Computed values

orthorhombic OsOI2 (Immm) was studied in vdW-DF3-opt2, where its electronic DOS in a window of about ±0.2 eV centered on the Fermi energy equals 0.384 states/eV per atom and its average band velocity magnitude at EF equals 5.725 10⁵ m/s. Within rVV10, NiCo2In3 (P4/mmm) is found to have an electronic DOS in a window of about ±0.2 eV centered on the Fermi energy of 0.555 states/eV per atom, a spin polarization near the Fermi level of -0.33 % and a largest single-site spin moment (m_max) of 0.706 μB. tetragonal Fe-Pt-Cu compound FePtCu2 (P4mm) was studied in TM, where its electronic DOS in a window of about ±0.2 eV centered on the Fermi energy equals 0.567 states/eV per atom, its average band velocity magnitude at EF equals 4.712 10⁵ m/s, its spin polarization near the Fermi level equals -39.51 % and its largest single-site spin moment (m_max) equals 2.884 μB. tetragonal Si5C (I-4m2) was studied in r²SCAN, where its electronic DOS in a window of about ±0.2 eV centered on the Fermi energy equals 0.033 states/eV per atom. Within AM05, ScMo5 (C2/m) (at 12 GPa) is found to have an electronic DOS in a window of about ±0.2 eV centered on the Fermi energy of 0.654 states/eV per atom. Within EV93, rhombohedral Sc-Ag-In-Al compound Sc4Ag2InAl (R-3m) is found to have an electronic DOS in a window of about ±0.2 eV centered on the Fermi energy of 0.825 states/eV per atom. Within r²SCAN, trigonal Li-Ni compound Li7Ni2 (P-31m) is found to have an electronic DOS in a window of about ±0.2 eV centered on the Fermi energy of 0.588 states/eV per atom. The (010) face of monoclinic Pt-Pd compound PtPd5 (C2/m) (16.5 Å film) was studied in TM, where its electronic DOS in a window of about ±0.2 eV centered on the Fermi energy equals 2.182 states/eV per atom.